Calculated properties

Q: What does DFT (r2SCAN) give for O 1s core-level photoemission in Ag3NSeO3 (space group R3c, No. 161) (reference: IrO2, in space group 136)?
A: The binding energy EB (E_VBM = 0) is 530.22 eV, the core-electron binding energy shift (ΔCEBE) is 0.22 eV, the initial-state term of the binding energy shift ΔEB is -1.02 eV and the final-state contribution to the core-level shift is 1.24 eV.

Task: estimate the hybrid DFT (HSE06) result for N 1s core-level photoemission in layered hexagonal MgMoN2.
Answer: binding energy EB (E_VBM = 0) 396.52 eV

Task: estimate the hybrid DFT (HSE06) result for O 1s core-level photoemission in trirutile Ta2VO6.
Answer: binding energy EB (E_VBM = 0) 529.59 eV

Task: estimate the DFT (r2SCAN) result for Al 2p core-level photoemission in chalcopyrite CuAlSe2 (reference: aluminium, in space group 225).
Answer: binding energy EB (E_VBM = 0) 74.01 eV, core-electron binding energy shift (ΔCEBE) 1.31 eV, initial-state term of the binding energy shift ΔEB 0.55 eV and final-state contribution to the core-level shift 0.76 eV

Task: estimate the hybrid DFT (HSE06) result for Zn 2p3/2 core-level photoemission in zinc-blende ZnO.
Answer: binding energy EB (E_VBM = 0) 1016.51 eV

Task: estimate the DFT (r2SCAN) result for the S 2p core level of In6S7 (space group P21/m) (reference: 2H-TaS2, in space group 194).
Answer: binding energy EB (E_VBM = 0) 161.38 eV, core-electron binding energy shift (ΔCEBE) 0.57 eV, initial-state term of the binding energy shift ΔEB 0.34 eV and final-state contribution to the core-level shift 0.23 eV

Q: What does DFT (r2SCAN) give for B 1s core-level photoemission in B (space group Pnnm, No. 58) (reference: ZrB2, in space group 191)?
A: The binding energy EB (E_VBM = 0) is 187.43 eV, the core-electron binding energy shift (ΔCEBE) is -0.47 eV, the initial-state term of the binding energy shift ΔEB is -0.97 eV and the final-state contribution to the core-level shift is 0.50 eV.

Q: What does hybrid DFT (HSE06) give for the Si 2p3/2 core level of 2H-SiC (space group P63mc)?
A: The binding energy EB (E_VBM = 0) is 98.94 eV.